Compound & Symmetry & Case & Functional & Remark & Result & lab value \\
\hline
C12H10Cl2HgN2 & P-1 & - & r2SCAN+rVV10 shifted to the HSE06 gap & - & calculated excess of the optical onset over the energy gap 0.04 eV; direct absorption onset at α = 10 μm⁻¹ 3.14 eV; optical absorption coefficient for vertical transitions at a wavelength of 589 nm 0.00 per μm; ideal solar cell efficiency for a 0.5 μm thick absorber with direct absorption only 5.1 % & - \\
Hf-Mo compound Hf2Mo & Cmcm & [010] axis strained uniaxially by +1% & v2-sregTM & - & near-Fermi-level density of states (DOS, window half-width ≈ 0.2 eV) 1.133 states/eV per atom & - \\
SrRuB (strontium ruthenium boride) & P4/nmm & - & r2SCAN+rVV10 & - & NN Ru–B separation 2.10 Å; NN Sr–B separation 3.05 Å & - \\
Sc2AlSnC (scandium aluminum tin carbide) & P4/mmm & - & r²SCAN & - & DOS at the Fermi level 0.49 per eV per atom & - \\
Ni8Rh4SnSb8Te7 & P3m1 & non-spin-polarized & r²SCAN & - & volume 20.9 A^3/atom & - \\
Ag2MoBr6 (silver molybdenum bromide) & P-31c & (10-10) slab & r2SCAN+rVV10 & - & ΔE_ads(CO) with the XC functional of this run -0.305 eV & - \\
LaZrNi2As2 & P-3m1 & - & r²SCAN & - & Vzz(La) -1.12 ×10²¹ V/m²; electric field gradient asymmetry η at the lanthanum nucleus 0.00; unsigned quadrupole coupling constant (QCC) of La 5.58 MHz; highest nuclear quadrupole resonance frequency of lanthanum 1.19 MHz; Vzz(Zr) 0.03 ×10²¹ V/m²; Vzz(Ni) 2.59 ×10²¹ V/m² & - \\
YCoC (yttrium cobalt carbide) & P4/mmm & - & r²SCAN & - & absorption cross section per unit volume of a small sphere in water from 400 to 700 nm 18 μm²/μm³; absorption cross section per unit volume of a small sphere in water from 700 to 1350 nm 5.7 μm²/μm³ & - \\
Co3RhTe8 & C2/m & - & r2SCAN+rVV10 & - & average interband dielectric loss factor ε″ over the 800–2500 nm band 24 & - \\
Hf-Ti-Pt-Zn compound HfTiPt4Zn2 & P4/mmm & - & r²SCAN & - & ΔHf -0.94 eV per atom & - \\
Cu2HfTe3 (copper hafnium telluride) & C2/m & Cu_{i} center, in the growth environment that most promotes this defect & r2SCAN with HSE06 band edges & - & energy of formation for net charge +1 with the electron chemical potential at the VBM 0.56 eV; energy of formation for net charge 0 with the electron chemical potential at the VBM 1.05 eV; energy of formation for net charge -1 with the electron chemical potential at the VBM 2.38 eV & - \\
Co2Ni2Ga & R-3m & - & r²SCAN & - & R(450 nm) 54 %; R(550 nm) 57 %; R(633 nm) 62 %; R(650 nm) 63 % & - \\
Ba4SrTe5 & R-3m & +3.6% uniaxial strain along [0001] & SevenNet-0 (machine-learned potential) & - & lowest zone-center optical phonon frequency (negative if imaginary) 26.31 1/cm & - \\
GaZrSbO6 & P42nm & - & r²SCAN & - & occupation n_5s per Sb atom 0.7; normalized first moment of the occupied Sb 5s projected density of states about the VBM -8.23 eV; occupation n_5p per Sb atom 1.1; normalized first moment of the occupied Sb 5p projected density of states about the VBM -4.81 eV; occupation n_2p per O atom 5.0; normalized first moment of the occupied O 2p projected density of states about the VBM -2.57 eV & - \\
kesterite-type Cu2ZnSnS4 & - & uniaxial strain ∥ [110]: -3.6%, transverse dimensions constant & r²SCAN & - & E_strain 11.17 meV/atom; axial stress under uniaxial loading (tensile positive) -4.906 GPa & - \\
RbPbPS4 & P212121 & - & r²SCAN & - & elastic shear modulus 7 GPa; elastic modulus (E) 18 GPa & - \\
SrMg2Sb2(0001) [P-3m1]/BaO(100) [Fm-3m] stack & - & - & r2SCAN+rVV10 & - & work of separation 0.990 J m-2; shortest nearest-neighbor distance across the interface 2.02 Å; potential step due to the interface dipole 2.39 eV & - \\
MnB & Cmcm & - & r²SCAN & - & ΔHf -0.46 eV per atom & MnB (Pnma): formation enthalpy -75.3 kJ/mol (298 K) \\
La-Ir-Al compound LaIrAl & Pnma & - & r²SCAN & - & ωp 3.55 eV; square root of the mean-square Fermi velocity 4.04 ×10⁵ m/s; product of resistivity and mean free path 17.2 ×10⁻¹⁶ Ω m²; smallest principal plasma frequency 2.51 eV; maximum plasma energy ħω_p 4.30 eV; ρλ product along the best axis 11.8 ×10⁻¹⁶ Ω m² & - \\
hexagonal La2O3 & - & N_{O}–Ge_{La} complex & HSE06 & some electrons of Ge_La–N_O(-4) may be the host's own & E_bind ((Ge_{La}–N_{O})^4- from Ge_{La}^3- + N_{O}^-, positive means attraction) 0.34 eV & - \\
V6C5 & P3112 & (10-10) surface, ending in V2C3 (out of V4C4) over 2 V & r²SCAN & - & electron work function 3.54 eV & - \\
Y2MgVO6 (yttrium magnesium vanadium oxide) & R-3 & - & r2SCAN+U & - & ΔHf -3.32 eV per atom & - \\
SrTe2 (strontium telluride) & I4/mcm & n-type carriers & r2SCAN with spin–orbit coupling & The undoped crystal's own electrons and holes change the coefficient by 10 μV/K or more up to 10¹⁸ per cm³ at 600 K and up to 10¹⁹ at 900 K, and the second set's often at heavier doping and lower temperature too. Those values hang on the gap, and on giving electrons and holes the same relaxation time. r2SCAN usually makes a gap too narrow. HSE06 gives these bands a gap of 0.84 eV & peak relaxation-time-normalized power factor at room temperature 50 ×10¹⁰ W/(m K² s); peak relaxation-time-normalized power factor at 600 K 120 ×10¹⁰ W/(m K² s); peak relaxation-time-normalized power factor at 900 K 160 ×10¹⁰ W/(m K² s) & - \\
Y6Pt2Te3Se & C2/m & - & r2SCAN+rVV10 & - & calculated SOC-corrected band gap 0.00 eV & - \\